First-principles data

PBE0 gives perovskite potassium zinc fluoride a computed band gap of 7.04 eV.

DFT-HSE06 gives orthorhombic Ca(SCN)2·2H2O in Pnma a computed band gap of 5.20 eV.

SOGGA gives Fe4CoSb4 in I4/m a computed band gap of 0.00 eV.

DFT-HSE06 predicts that monoclinic AgF4Li in C2/m has a computed band gap of 2.91 eV.

DFT-HSE06 predicts that Pb(SH)Br in C2/m has a computed band gap of 2.86 eV.

r²SCAN+U+rVV10 gives trigonal HgI6TiV in P312 a computed band gap of 0.22 eV.

DFT-HSE06 gives a random solid solution of Mg0.367Zn0.633O in P63mc a computed band gap of 3.37 eV.

DFT-r2SCAN predicts that orthorhombic Hf3Ir4Sc in Pmmm has a computed band gap of 0.00 eV.